Simulation summary

α-tungsten(VI) oxide (space group P4/nmm) | PBE | unit cell volume: 114.8 Å³ | number of formula units Z: 2